Within GGA-PBEsol, ZnIn2SnP4 (Pmm2) is found to have a unit-cell volume of 191.1 Å³ and a number of formula units Z of 1.

Within r2SCAN meta-GGA, Li2InGaS3Se (P1) is found to have a unit-cell volume of 177.6 Å³ and a number of formula units Z of 1.

K3AuBr2 (I4/mmm) was studied in r2SCAN+rVV10, where its unit-cell volume (12 atoms) equals 422.2 Å³.

Cd3PbSe4 (Pm-3m) was studied in HSEsol, where its unit-cell volume equals 189.5 Å³ and its number of formula units Z equals 1.

SrCuRhSb2 (P4/nmm) was studied in r2SCAN meta-GGA, where its unit-cell volume equals 224.3 Å³ and its number of formula units Z equals 2.

Cs2SnBr3I3 (R3m) was studied in r2SCAN meta-GGA, where its unit-cell volume (hexagonal axes, 27 atoms) equals 1136 Å³.

La2Pd2S5 (Amm2) was studied in r2SCAN+rVV10, where its unit-cell volume equals 1599 Å³, its number of formula units Z equals 8 and its volume per atom equals 22.21 Å³.

Within r2SCAN+rVV10, Ba2SeS (Pmmn) is found to have a unit-cell volume (8 atoms) of 274.7 Å³.

Within PET-MAD-S 1.6 (machine-learned potential), NaK2Br3 (I4/mmm) is found to have a unit-cell volume (Z = 2) of 395.2 Å³.

Within GGA-PBEsol, YSc3Pd4 (P4/mmm) is found to have a unit-cell volume of 146.2 Å³ and a number of atoms in the cell of 8.

Ag3TeCl (R3) was studied in r2SCAN+rVV10, where its unit-cell volume (hexagonal axes, 15 atoms) equals 355.1 Å³.

SrLaTi2O6 (I-42m) was studied in r2SCAN meta-GGA, where its unit-cell volume equals 240.8 Å³ and its number of atoms in the cell equals 20.

MoW6Co (P-6m2) was studied in MACE-MPA-0 (machine-learned potential), where its unit-cell volume (8 atoms) equals 125.2 Å³.

Within r2SCAN meta-GGA, YRh2Si2 (I4/mmm) is found to have a unit-cell volume (10 atoms) of 162.6 Å³ and a volume per atom of 16.26 Å³.

bixbyite Gd2O3 was studied in r2SCAN0, where its unit-cell volume equals 1254 Å³ and its number of atoms in the cell equals 80.

TiN (P63/mmc) was studied in DFT-LDA, where its unit-cell volume (Z = 2) equals 36.67 Å³.

MgPb2SSe2 (P-3m1) was studied in r2SCAN meta-GGA, where its unit-cell volume (6 atoms) equals 153.0 Å³.

Tl2Ag2PuSe4 (C2/m) was studied in r2SCAN+rVV10, where its unit-cell volume equals 469.4 Å³ and its number of formula units Z equals 2.

monoclinic CrS was studied in HSE06 hybrid DFT, where its unit-cell volume (8 atoms) equals 139.4 Å³.

Within PET-OMat-S (machine-learned potential), YPd2Zn4 (P42/mnm) is found to have a unit-cell volume of 241.2 Å³ and a number of atoms in the cell of 14.

Within HSE06+D3(BJ), HfNb3S6Te2 (P3m1) is found to have a unit-cell volume of 244.5 Å³ and a number of formula units Z of 1.

fluorite-type LuH2 (Fm-3m) was studied in BLYP, where its unit-cell volume (Z = 4) equals 130.2 Å³ and its volume per atom equals 10.85 Å³.

Within SG4, Zr2Au2GaAl (P-6m2) is found to have a unit-cell volume of 106.8 Å³ and a number of formula units Z of 1.

MoP (I41md) was studied in GGA-PBEsol, where its unit-cell volume (Z = 4) equals 113.5 Å³.

Within r2SCAN+rVV10, C6H12CaN4O9S2 (P-1) is found to have a unit-cell volume of 655.5 Å³ and a number of formula units Z of 2.

Within GGA-PBE, Li6La2C2SeS (Cm) is found to have a unit-cell volume of 370.8 Å³ and a number of formula units Z of 2.

Within r2SCAN meta-GGA, Fe4IrRhSi2 (P-4m2) is found to have a unit-cell volume (8 atoms) of 96.72 Å³.

CoCuGaSb (Pmc21) was studied in GGA-PBEsol, where its unit-cell volume (Z = 2) equals 121.1 Å³ and its volume per atom equals 15.14 Å³.

RuCo6 (R-3) was studied in GGA-PBEsol, where its unit-cell volume (hexagonal axes, Z = 3) equals 225.8 Å³.

Within PET-OMat-S (machine-learned potential), LaCo2Al2B (P4/mmm) is found to have a unit-cell volume of 92.11 Å³ and a number of formula units Z of 1.

Within PBEsol+D3(BJ), K4Si2As3P (Cm) is found to have a unit-cell volume of 534.5 Å³ and a number of formula units Z of 2.

MoAlGe (P3212) was studied in r2SCAN meta-GGA, where its unit-cell volume equals 134.3 Å³, its number of formula units Z equals 3 and its volume per atom equals 14.92 Å³.